Simulation summary

Calculations on AcFe2P2 in I4/mmm with r²SCAN+rVV10 yield a unit cell volume of 176.9 Å³ and a number of formula units Z of 2.

Calculations on Ir3Ge7 in Im-3m with DFT (r2SCAN) yield a volume of the conventional unit cell (Z = 4) of 660.0 Å³ and a volume per atom of 16.50 Å³.

With DFT-PBEsol, we obtain for Mn₄N in No. 221 (remark: doubtful) a cell volume (Z = 1) of 50.20 Å³ and a volume per atom of 10.04 Å³.

With MACE-MPA-0 (machine-learned potential), we obtain for InAl4N2P3 in Cm a conventional cell volume of 349.5 Å³ and a number of formula units Z of 2.

Calculations on Fe₃N in No. 99 with DFT (r2SCAN) yield a unit cell volume of 54.16 Å³, a number of atoms in the cell of 4 and a volume per atom of 13.54 Å³.

With MACE-MPA-0+D3(BJ) (machine-learned potential), we obtain for K₂RbOCl in No. 127 a unit cell volume (Z = 2) of 277.5 Å³.

Calculations on Mo₅P₆ in No. 187 with DFT (r2SCAN) yield a volume of the conventional unit cell of 163.8 Å³ and a number of atoms in the cell of 11.

Calculations on MgCu₆Ge in No. 123 with DFT (r2SCAN) yield a cell volume V of 101.0 Å³ and a number of formula units Z of 1.